As$_2$TiV (space group P-3m1, #164) by r²SCAN + spin-orbit coupling => V orbital moment for magnetization along the a axis -0.027 Bohr magnetons
CoHfNi$_2$ (space group P4/mmm, #123) by r²SCAN + spin-orbit coupling => local orbital moment on Co for spin quantisation along the c axis 0.045 Bohr magnetons, local orbital moment on Ni for spin quantisation along the c axis 0.015 Bohr magnetons, Hf orbital moment for magnetization along the a axis -0.007 Bohr magnetons, Co orbital moment for magnetization along the a axis 0.037 Bohr magnetons, Ni orbital moment for magnetization along the a axis 0.011 Bohr magnetons
Mn3Co2 (space group R-3m) by r²SCAN + spin-orbit coupling => local orbital moment on Co for spin quantisation along the c axis 0.046 Bohr magnetons, Co orbital moment for magnetization along the a axis 0.047 Bohr magnetons
VFe4Au (space group F-43m) by r²SCAN + spin-orbit coupling => V orbital moment for magnetization along the a axis -0.017 Bohr magnetons, Fe orbital moment for magnetization along the a axis 0.032 Bohr magnetons, Au orbital moment for magnetization along the a axis 0.040 Bohr magnetons
Co$_3$Mn$_2$V (space group Cmmm, #65) by r²SCAN + spin-orbit coupling => V orbital moment for magnetization along the a axis -0.015 Bohr magnetons, V orbital moment for magnetization along the b axis -0.017 Bohr magnetons
B$_4$MnSc (space group Pbam, #55) by r²SCAN + spin-orbit coupling => local orbital moment on Sc for spin quantisation along the c axis -0.001 Bohr magnetons, Sc orbital moment for magnetization along the b axis -0.002 Bohr magnetons
Al$_3$CoNi$_2$ (space group P4/mmm, #123) by r²SCAN + spin-orbit coupling => local orbital moment on Ni for spin quantisation along the c axis 0.003 Bohr magnetons, Ni orbital moment for magnetization along the a axis 0.008 Bohr magnetons
Fe$_2$GaMoN (space group P4/mmm, #123) by r²SCAN + spin-orbit coupling => local orbital moment on Mo for spin quantisation along the c axis -0.015 Bohr magnetons, local orbital moment on Ga for spin quantisation along the c axis 0.000 Bohr magnetons, Mo orbital moment for magnetization along the a axis -0.012 Bohr magnetons, Fe orbital moment for magnetization along the a axis 0.048 Bohr magnetons
Y2NbMnSi2 (space group P-4m2) by r²SCAN + spin-orbit coupling => local orbital moment on Nb for spin quantisation along the c axis -0.017 Bohr magnetons, Nb orbital moment for magnetization along the a axis -0.006 Bohr magnetons
RuRh2Pt9 (space group P4/mmm) by r²SCAN + spin-orbit coupling => Ru orbital moment for magnetization along the a axis 0.086 Bohr magnetons, Rh orbital moment for magnetization along the a axis 0.011 Bohr magnetons, local orbital moment on Ru for spin quantisation along the c axis 0.092 Bohr magnetons, local orbital moment on Rh for spin quantisation along the c axis 0.010 Bohr magnetons
CCaCuFe (space group P4/nmm, #129) by r²SCAN + spin-orbit coupling => local orbital moment on Fe for spin quantisation along the c axis 0.008 Bohr magnetons
AlCoRhZr (space group F-43m, #216) by r²SCAN + spin-orbit coupling => local orbital moment on Co for spin quantisation along the c axis 0.042 Bohr magnetons, Co orbital moment for magnetization along the a axis 0.042 Bohr magnetons, Rh orbital moment for magnetization along the a axis 0.004 Bohr magnetons
CrMn (space group Pm-3m, #221) by r²SCAN + spin-orbit coupling => Cr orbital moment for magnetization along the a axis -0.018 Bohr magnetons, Mn orbital moment for magnetization along the a axis 0.002 Bohr magnetons
FePt$_2$Sn$_4$ (space group R-3m, #166) by r²SCAN + spin-orbit coupling => Fe orbital moment for magnetization along the a axis 0.064 Bohr magnetons, Pt orbital moment for magnetization along the a axis 0.007 Bohr magnetons
AgCr$_4$GaS$_8$ (space group F-43m, #216) by r²SCAN + spin-orbit coupling => Cr orbital moment for magnetization along the a axis -0.018 Bohr magnetons
Co$_2$Hf$_3$Rh (space group P4/mmm, #123) by r²SCAN + spin-orbit coupling => local orbital moment on Co for spin quantisation along the c axis 0.067 Bohr magnetons, local orbital moment on Rh for spin quantisation along the c axis 0.003 Bohr magnetons, Co orbital moment for magnetization along the a axis 0.068 Bohr magnetons